When ScTiIrCu (F-43m) is calculated with r²SCAN, the volume of the conventional unit cell is 250.1 Å³, the number of formula units Z is 4 and the volume per atom is 15.63 Å³.

We ran r²SCAN+SOC on ScTiGe (P4/nmm, no. 129) and found that its volume of the conventional unit cell (Z = 2) is 111.0 Å³.

When Zr2S (P63/mmc, no. 194) is calculated with HSEsol, the volume of the conventional unit cell (6 atoms) is 118.2 Å³.

We ran TPSS on KLaTi2O6 (Amm2) and found that its volume of the conventional unit cell is 242.0 Å³, its number of atoms in the cell is 20 and its volume per atom is 12.10 Å³.

We ran r²SCAN+U on ZnMnSnO4 (P4122, no. 91) and found that its volume of the conventional unit cell (28 atoms) is 336.8 Å³.

We ran SevenNet-l3i5 (machine-learned potential) on G-phase MnAl12 and found that its volume of the conventional unit cell (26 atoms) is 418.5 Å³.

When Ba2ZnZrS5 (Cmc21, no. 36) is calculated with r²SCAN, the volume of the conventional unit cell (36 atoms) is 907.6 Å³.

When ZrPtSi (Pnma, no. 62) is calculated with MACE-MPA-0 (machine-learned potential), the volume of the conventional unit cell is 199.1 Å³, the number of atoms in the cell is 12 and the volume per atom is 16.59 Å³.

We ran PET-OMat-S (machine-learned potential) on Li2Ta2Se3S (P3m1) and found that its volume of the conventional unit cell is 141.1 Å³ and its number of atoms in the cell is 8.

We ran r²SCAN on lithium gallium selenide (P3m1, no. 156) and found that its volume of the conventional unit cell is 93.28 Å³ and its number of atoms in the cell is 4.

We ran r²SCAN on Pb2CuNb3O10 (I41/amd, no. 141) and found that its volume of the conventional unit cell (Z = 8) is 1751 Å³ and its volume per atom is 13.68 Å³.

We ran r²SCAN on RhIrO4 (I41md) and found that its volume of the conventional unit cell is 251.8 Å³ and its number of atoms in the cell is 24.

When KHCl2 (R-3m, no. 166) is calculated with r²SCAN, the volume of the conventional unit cell (hexagonal axes) is 368.8 Å³ and the number of formula units Z is 3.

We ran GGA-PBE on antifluorite rubidium sulfide and found that its volume of the conventional unit cell is 481.2 Å³ and its number of atoms in the cell is 12.

We ran GGA-PBEsol on B2AlSb3 (C2221, no. 20) and found that its volume of the conventional unit cell (Z = 4) is 509.9 Å³.

When Au6CdAs (Pmm2, no. 25) is calculated with MS-PBEl, the volume of the conventional unit cell is 140.3 Å³ and the number of atoms in the cell is 8.

We ran r²SCAN on Cu6GaSn (P-6m2) and found that its volume of the conventional unit cell is 105.0 Å³ and its number of formula units Z is 1.

We ran r²SCAN on MnFe4Ni15 (P4/mmm, no. 123) and found that its volume of the conventional unit cell (20 atoms) is 218.5 Å³.

We ran GGA-PBE on SrSmCuSe3 (Cmcm, no. 63) and found that its volume of the conventional unit cell is 613.4 Å³, its number of formula units Z is 4 and its volume per atom is 25.56 Å³.

When FeNiSi2 (P4/mmm, no. 123) is calculated with GGA-PBEsol, the volume of the conventional unit cell (4 atoms) is 42.50 Å³.

When In2Ga3SbAs4 (R3m, no. 160) is calculated with HSE06, the volume of the conventional unit cell (hexagonal axes) is 791.3 Å³, the number of formula units Z is 3 and the volume per atom is 26.38 Å³.

We ran LDA on Pb3GeTe4 (P4/mmm, no. 123) and found that its volume of the conventional unit cell (8 atoms) is 244.8 Å³ and its volume per atom is 30.59 Å³.

We ran GGA-PBEsol on 4H-silver (P63/mmc, no. 194) and found that its volume of the conventional unit cell is 66.67 Å³ and its number of atoms in the cell is 4.

When CaYAuAg (F-43m, no. 216) is calculated with r²SCAN, the volume of the conventional unit cell is 374.4 Å³ and the number of formula units Z is 4.